Zr2AuGa2 (P4/mbm) | DFT (r2SCAN) | interband ε2 (3 eV) 17 | interband ε2 (5 eV) 10
YHf4Ni5 (#123) | DFT-PBEsol | volume 16.0 Å³ per atom
SrNi2P2 (#139) | DFT (r2SCAN) | resistivity at 300 K (a) 24 μΩ cm | resistivity at 300 K (c) 63 μΩ cm
Ba2CoRhO6 (#139) | r2SCAN+U | interband ε2 (0.5 eV) 2.0 | interband ε2 (0.75 eV) 4.9 | interband ε2 (1 eV) 3.1 | interband ε2 (1.25 eV) 4.8 | interband ε2 (1.5 eV) 9.1 | interband ε2 (2 eV) 8.3
La2IrPdC (P4/mmm) | DFT (r2SCAN) | colour CIELAB (L*) 77 | colour CIELAB (a*) 1 | colour CIELAB (b*) 2 | colour CIELAB (C*) 2
Cs3Au2I (#123) | SCAN (remark: doubtful: it includes the strain energy of another functional's geometry) | energy of formation -0.92 eV per atom
Ti2TaAl3 (#65) | DFT (r2SCAN) | interband ε2 (3 eV) 15 | interband ε2 (5 eV) 8.6
SrSnTe2 (#123), mobile electrons | r2SCAN+SOC (remark: The undoped crystal's own electrons and holes change the coefficient by 10 μV/K or more up to 10¹⁸ per cm³ at 600 K and up to 10¹⁹ at 900 K, and the second set's often at heavier doping and lower temperature too. Those values hang on the gap, and on giving electrons and holes the same relaxation time. r2SCAN usually makes a gap too narrow. HSE06 gives these bands a gap of 0.50 eV) | Seebeck coefficient at 300 K (doping 1e+18 per cm³) -259 μV/K | Seebeck coefficient at 300 K (doping 1e+19 per cm³) -122 μV/K | Seebeck coefficient at 300 K (doping 1e+20 per cm³) -72 μV/K
Sr4PSe2 (#63), S_P center, 1 in 6 | TM (remark: doubtful: it includes the strain energy of another functional's geometry) | substitution energy -1.09 eV
BaSb2Se4 (#63) | r2SCAN+rVV10 | electrons per atom (filled shells, Ba 5p) 6.0 | band centre from the valence band top (filled shells, Ba 5p) -13.12 eV | electrons per atom (filled shells, Sb 5s) 1.9 | band centre from the valence band top (filled shells, Sb 5s) -8.57 eV | electrons per atom (filled shells, Sb 5p) 2.4 | electrons per atom (filled shells, Se 4p) 4.8
KSb5S8 (#7) | r2SCANh | energy of formation -0.48 eV per atom
Sr2InBiAs (P21/m) | r2SCAN+rVV10 | reflectance (450 nm) 35 % | reflectance (550 nm) 39 % | reflectance (633 nm) 47 % | reflectance (650 nm) 48 %
MnPd7Ge2 (I4/mmm) | DFT (r2SCAN) | bulk modulus 157 GPa
HfCo5B2 (#71) | DFT (r2SCAN) | unscreened plasma energy of free electrons 3.49 eV | least unscreened plasma energy over polarisations 2.97 eV | lowest plasmon 20.10 eV | plasmonic quality −ε1/ε2 at 633 nm 0.02 | sunlight absorbed by an opaque piece 38 % | daylight through a 10 nm film 19 %
LaTiTaO6 (#5) | DFT (r2SCAN) | quadrupole coupling size (Ta) 872 MHz | highest NQR line (Ta) 173 MHz
Pb3CdSnTe5 (#160), R3m order with 29% unlike pairs | DFT (LDA) | theoretical band gap 0.35 eV